Simulation summary

crystal; symmetry; theory; result
AuNSr₂; R3m; PET-MAD-S 1.6 (machine-learned potential); cell volume (hexagonal axes, Z = 3) 288.7 Å³
InNb₂S₄Sn; R3̄m; r²SCAN+rVV10; cell volume (hexagonal axes, 48 atoms) 994.6 Å³
Al₂O₄Zn spinel; Fd3̄m; MACE-MPA-0 (machine-learned potential); cell volume (56 atoms) 547.0 Å³
Cu₂PbSe₄Sr; Ama2; PET-OMAD-S (machine-learned potential); cell volume (32 atoms) 779.6 Å³
CsBrF6; R-3m; AM05; "cell volume (hexagonal axes, 24 atoms) 456.6 Å³; volume per atom 19.02 Å³"
Be₃MgSe₄; P4̄3m; r2SCAN; cell volume (8 atoms) 155.0 Å³
La3FeSb; P4mm; r²SCAN+rVV10; cell volume (5 atoms) 141.2 Å³
Sc4InN5; I4/m; MACE-MPA-0 (machine-learned potential); cell volume (20 atoms) 234.0 Å³
InSb₄Te₇; P3̄m1; rev-vdW-DF2; "cell volume 386.2 Å³; number of formula units Z 1"
La2LiAg3; R-3m; vdW-DF-C09; "cell volume (hexagonal axes, Z = 3) 397.5 Å³; volume per atom 22.08 Å³"
CdO₃Ti; R3c; r2SCAN; cell volume (hexagonal axes, 30 atoms) 339.3 Å³
AgSc₂Zr₂; I4/mmm; BEEF-vdW; cell volume (10 atoms) 223.7 Å³
CeHf₃O₈; P1̄; r2SCAN; "cell volume 293.3 Å³; number of atoms in the cell 24"
Ni₂PdPtSi₄; Pm; HSE06; cell volume (Z = 1) 106.6 Å³
Y2Pt4InGa; P-3m1; PBEsol; "cell volume 152.2 Å³; number of atoms in the cell 8"
CaZnGa3; I-4m2; r²SCAN+SOC; "cell volume 190.5 Å³; number of formula units Z 2; volume per atom 19.05 Å³"